Simulation summary

According to PBE, antifluorite Na2Se (space group Fm-3m) has a me* of 0.23 m₀.
At the PBEsol level, cubic BAs (at a pressure of 7.5 GPa) shows a me* of 0.29 m₀.
At the r2SCAN+rVV10 level, cubic Ca₃PCl₃ shows a me* of 0.54 m₀.
At the GLLB-SC level, zinc-blende ZnTe (ε_[111] = +3%, uniaxial) shows a me* of 0.10 m₀. As measured, unstrained ZnTe (cubic, F-43m) has an electron mass of 0.122 m_e.
At the LDA level, CdGeN₂ (space group No. 166) shows a me* of 0.14 m₀.
According to PBEsol, Al2PSb (space group P-4m2) (+1.5% uniaxial strain along [001]) has a me* of 0.26 m₀.
According to RPBE, zinc-blende CdTe (under biaxial strain of +1.5% in the (001) plane) has a me* of 0.07 m₀. In the lab, unstrained CdTe (F-43m) shows an electron mass of 0.11 m_e (298 K).
At the LDA level, LiCaP (space group No. 189) (under biaxial strain of +1% in the (0001) plane) shows a me* of 0.35 m₀.
At the PBEsol level, NaNCO (space group No. 160) shows a me* of 0.65 m₀.
At the PBE+D3(BJ) level, In3GaTe2Se2 (space group P3m1) (-0.5% biaxial strain in the (0001) plane) shows a me* of 0.06 m₀.
At the PBEsol level, Ac₂MgO₄ (space group No. 64) shows a me* of 0.56 m₀.
At the LDA level, RbLiS (space group No. 129) shows a me* of 0.31 m₀.
At the r²SCAN level, PbSnI4 (space group Pmc21) shows a me* of 0.39 m₀.
According to LDA, antifluorite Rb2S (space group Fm-3m) (at 6 GPa) has a me* of 0.32 m₀.
According to MS2, half-Heusler TiNiSn (at a pressure of 5 GPa) has a me* of 0.68 m₀. In the lab, TiNiSn (half-Heusler, F-43m) shows an electron mass of 1.9 m_e (polycrystal, 1.3e+19 carriers per cm³, 298 K, density-of-states, derived from Seebeck coefficient and carrier density, minor Ti6Sn5 and Sn phases, Seebeck and Hall).
At the mBJ level, ceria (CeO₂) (space group No. 225) (under biaxial strain of +2.25% in the (001) plane) (remark: doubtful) shows a me* of 4.53 m₀.